Simulation summary

Q: What does r2SCAN+rVV10 give for C4H6N6O6 in P-1?
A: The E_above_hull is 493 meV/atom, the cohesive energy (E_coh) is 4.40 eV atom⁻¹ and the density ρ is 1.93 g/cm3.